Simulation summary

At the r2SCAN level, BaTb2MgO5 in Immm (remark: 4f moments left out) shows a net magnetic moment μ of 0.00 μB/atom.

According to r2SCAN+rVV10, Sr2ZnO2Br2 in No. 139 has a net magnetic moment μ of 0.00 μB/atom.

According to r2SCAN+U, Rb3Co2O5 in Cm has a net magnetic moment μ of 0.00 μB/atom.

According to r2SCAN, KBa2AlTe4 in No. 121 has a net magnetic moment μ of 0.00 μB/atom.

According to r2SCAN+rVV10, corundum-type gallium oxide has a net magnetic moment μ of 0.00 μB/atom.

At the r2SCAN+rVV10 level, NaAgS in No. 216 shows a net magnetic moment μ of 0.00 μB/atom.

At the r2SCAN level, CaLu2H4O2 in Imm2 shows a net magnetic moment μ of 0.00 μB/atom.

At the r2SCAN level, Mn3Rh in C2221 shows a net magnetic moment μ of 0.00 μB/atom.

According to r2SCAN+rVV10, sodium trithiophosphate (Na3POS3) in No. 36 has a net magnetic moment μ of 0.00 μB/atom.

At the r2SCAN level, magnesium cyanamide (MgCN2) in No. 12 shows a net magnetic moment μ of 0.00 μB/atom.

At the r2SCAN+rVV10 level, Al2O2Se in No. 36 shows a net magnetic moment μ of 0.00 μB/atom.

According to r2SCAN+D3(BJ), CuZn2O3 in No. 139 has a net magnetic moment μ of 0.17 μB/atom.

According to r2SCAN, TiBiSc2O6 in No. 155 (at 2 GPa) has a net magnetic moment μ of 0.10 μB/atom.

At the r2SCAN level, Sillén-type BaBiO2Br in No. 63 shows a net magnetic moment μ of 0.00 μB/atom.

At the r2SCAN+rVV10 level, Cu3PdTaTe4 in No. 215 shows a net magnetic moment μ of 0.00 μB/atom.

At the PBEsol level, Ba2GaSiC6 in No. 187 shows a net magnetic moment μ of 0.00 μB/atom.

According to r2SCAN, Rb4WRe2O12 in P-3m1 has a net magnetic moment μ of 0.00 μB/atom.

At the HSE06 level, Ca4ZnO5 in No. 156 shows a net magnetic moment μ of 0.00 μB/atom.

At the r2SCAN+U+rVV10 level, BeMnCl4 in No. 82 shows a net magnetic moment μ of 0.00 μB/atom.

At the PBE level, titanium dibromide (TiBr2) in No. 225 shows a net magnetic moment μ of 0.67 μB/atom.

According to r2SCAN+U, LiCr3O8 in No. 12 has a net magnetic moment μ of 0.00 μB/atom.

According to r2SCAN, BaPdBi3 in No. 107 has a net magnetic moment μ of 0.00 μB/atom.

At the PBE level, CsLuMgTe3 in Cmcm shows a net magnetic moment μ of 0.00 μB/atom.

According to r2SCAN, LiSiAsS in P3m1 has a net magnetic moment μ of 0.00 μB/atom.